First-principles data

Mg8In3 (C2/m) / r2SCAN / spectral extent of optical hyperbolicity 0.00 eV / average interband ε₂ between 800 and 2500 nm 61
TiV₂C₂ (R3̄m, rhombohedral), (112̄0) face, 7.3 Å thick layer / r2SCAN+D3(BJ) / E_vac − E_F 3.58 eV
W₂Mo₂P₅As₃ (Cm, monoclinic), under an applied pressure of 1.5 GPa / PBEsol / calculated energy band gap 0.00 eV
KCu₂FeCl₆ (P1̄, triclinic) / r2SCAN+U+rVV10 / calculated band gap in the semiconducting spin channel 3.80 eV
LaAlSn (P6̄m2, hexagonal) / r2SCAN / shortest Al–Sn bond length 2.65 Å / shortest La–Sn bond length 3.45 Å
β-Al0.5Ga1.5O3/β-Al0.75Ga1.25O3 on β-Al0.75Ga1.25O3(010) / a dielectric-dependent hybrid+SOC (remark: this method failed a lab check: barrier for holes) / valence band discontinuity ΔE_v (positive if higher in β-Al₀.₅Ga₁.₅O₃) 0.050 eV
Ni₅SnAs₂ (Immm, orthorhombic) / r2SCAN / shear modulus μ 56.3 GPa / elastic modulus (E) 151 GPa / Poisson ratio 0.34 / calculated density 8.70 g/cm^3 / bulk modulus 162 GPa / A^U 0.16
As₅Te₇I (Cm, monoclinic) / r2SCAN+rVV10 / per-atom electron population of the occupied As(4s) states 1.9 / occupied As 4s band center relative to the valence band maximum -10.80 eV / per-atom electron population of the occupied As(4p) states 3.0 / per-atom electron population of the occupied Te(5s) states 1.9 / occupied Te 5s band center relative to the valence band maximum -11.08 eV / per-atom electron population of the occupied Te(5p) states 4.1
BaPt₂Zn (R3̄m, rhombohedral) / r2SCAN / Zn quadrupolar coupling constant C_Q (absolute value) 28.3 MHz / max. NQR freq. (Zn) 8.50 MHz
rhombohedral Ca3SiO5 (R3m), P on Si's site, site 3a at 0 0 0.22, in the growth that favours it most / r2SCAN with HSE06 band edges (remark: further charges may be stable; The perfect crystal gains by a distortion that a defect or a carrier set off in another calculation, so it is probably unstable at 0 K, and these numbers are for the undistorted form) / formation energy (E_F = E_g/2) -0.51 eV
P-4m2 AlInP2(112) [zincblende (110)] on P63mc ZnO(11-20) / r2SCAN+rVV10 / work of separation per unit area 1.29 J m-2 / smallest cross-interface atomic separation 1.67 Å / interface dipole (ID) 0.15 eV
Ag(AsF₆)F (Pnma, orthorhombic), (011) face, terminated by F over F, from the bulk band edges / HSE06 / E_vac − E_VBM 11.01 eV
NpB₁₂ (Fm3̄m, cubic) / r2SCAN / net magnetic moment μ 0.28 μ_B/atom
AgSe2 (Pnnm) / r2SCAN / imaginary part of the dielectric constant due to interband transitions at 3 eV 4.8 / imaginary part of the dielectric constant due to interband transitions at 5 eV 6.2
Ce₂ZrS₅ (Pnma, orthorhombic) / r2SCAN shifted to the HSE06 gap / calculated absorption threshold measured from the band-gap energy 0.01 eV / direct absorption onset at α = 10 μm⁻¹ 3.40 eV / direct absorption coefficient at 589 nm 2.6 per μm / ideal solar cell efficiency η (thickness L = 0.5 μm, direct absorption) 25.4 %
TiO (P1, triclinic) / r2SCAN+U / CBM effective mass 1.50 mₑ